Simulation summary

crystal & space group & theory & result \\
\hline
LuBN2 & I-42d & DFT (r2SCAN) & unit cell volume (Z = 4) 148.6 Å³ \\
PaRu$_{2}$Au & P4/mmm & DFT (r2SCAN) & cell volume V (4 atoms) 68.52 Å³; volume per atom 17.13 Å³ \\
Ti$_{5}$Se$_{8}$ & P-3m1 & DFT (PBEsol) & unit-cell volume (Z = 1) 258.7 Å³; volume per atom 19.90 Å³ \\
Mg$_{2}$CdZnSe$_{4}$ & Amm2 & r2SCAN+rVV10 & volume of the unit cell 410.8 Å³; number of formula units Z 2 \\
Nb$_{2}$WO$_{6}$ & P4$_{2}$/mnm & DFT (PBEsol) & cell volume 205.6 Å³; number of atoms in the cell 18; volume per atom 11.42 Å³ \\
Mg$_{2}$SiO$_{4}$ & I-42d & DFT (r2SCAN) & volume of the conventional unit cell 309.7 Å³; number of atoms in the cell 28; volume per atom 11.06 Å³ \\
Mg$_{2}$HgZn$_{2}$O$_{5}$ & R3m & PBEsol+D3(BJ) & volume of the conventional unit cell (hexagonal axes) 377.4 Å³; number of formula units Z 3 \\
AlInO$_{6}$W & #163 & mBEEF & cell volume (18 atoms) 198.7 Å³ \\